DFT results

According to r²SCAN, Li2GeSe3 in Cc has a unit-cell volume (Z = 4) of 568.9 Å³.